First-principles data

Task: estimate the r2SCAN result for BOTi2 in I4_1/amd.
Answer: volume of the unit cell (32 atoms) 319.4 Å³

Task: estimate the HSE06+D3 result for C2HgN2S2 in P2_1/c.
Answer: unit cell volume 286.0 Å³ and number of formula units Z 2

Q: What does r2SCAN give for AlCu4Sc in F-43m?
A: The volume of the unit cell (Z = 4) is 327.4 Å³ and the volume per atom is 13.64 Å³.

Task: estimate the PBE result for AlC2Hf in P-6m2.
Answer: unit cell volume 54.16 Å³ and number of atoms in the cell 4

Q: What does PET-MAD-S 1.6 (machine-learned potential) give for HfOsP in P-62m?
A: The unit cell volume is 135.7 Å³ and the number of atoms in the cell is 9.

Q: What does PBEsol give for ordered GaP0.5Sb0.5 in R-3m?
A: The volume of the unit cell (hexagonal axes, 12 atoms) is 236.2 Å³ and the volume per atom is 19.68 Å³.

Task: estimate the PBEsol result for Bi2O6RuTi in R-3m.
Answer: cell volume V (hexagonal axes) 372.1 Å³ and number of formula units Z 3

Q: What does HISS give for Ca3SSi in Imma?
A: The volume of the unit cell (20 atoms) is 569.6 Å³ and the volume per atom is 28.48 Å³.